Calculated properties

YB12H12 in #15 | r²SCAN (remark: elastically unstable) | elastic tensor component C44: 0.7 GPa | elastic tensor component C55: 1.7 GPa | elastic tensor component C66: -3.5 GPa | elastic tensor component C15: 0.2 GPa | elastic tensor component C25: -0.5 GPa | elastic tensor component C35: -0.2 GPa
MgRuZn4 in Immm | r²SCAN | elastic tensor component C11: 238 GPa | elastic tensor component C12: 71.3 GPa | elastic tensor component C13: 93.5 GPa | elastic tensor component C22: 213 GPa | elastic tensor component C23: 41.3 GPa | elastic tensor component C33: 222 GPa